Calculated properties

r2SCAN gives SnAg3Ba [#74] an E_f of -0.25 eV per atom.
r2SCAN predicts that the 121Sb Mössbauer spectrum of La2Pd3PtSb4 [P-4m2] has a mean isomer shift δ with respect to InSb of 0.68 mm/s.
PBEsol predicts that Mg4SSe2Te [#25] has a lowest zone-center optical phonon frequency (negative if imaginary) of 46.74 1/cm, a mean electronic dielectric constant ε_∞ of 4.910 and a zero-frequency electronic refractive index (directional average) of 2.216.
HSE06 gives Lu8CNO6 [#225] a volume of 13.2 Å^3/atom.
r2SCAN predicts that Ni4NaP3 [#123] has a CIELAB lightness of 70, an a* of 13, a CIELAB b* (+ yellow, − blue) of 3 and a C* (CIELAB color) of 13.
r2SCAN gives InRh2Ba [#194] a plasma energy ħω_p of 3.64 eV, an rms band velocity at the Fermi level of 3.83 ×10⁵ m/s, a ρ·λ of 17.2 ×10⁻¹⁶ Ω m², an ω_p,min of 1.92 eV, a ħω_p (max) of 4.25 eV and a ρλ product along the best axis of 12.8 ×10⁻¹⁶ Ω m².
r2SCAN+rVV10 with HSE06 band edges gives Te on Bi's site in Ba2MgBi2 [Cmc21] (site 4a at 0 0.44 0.79, in the growth that favours it most) (remark: further charges may be stable) a formation energy with the Fermi level at midgap of 0.40 eV.
r2SCAN predicts that Au2AgCu [#123] has a ρλ along the worst axis of 11.0 ×10⁻¹⁶ Ω m².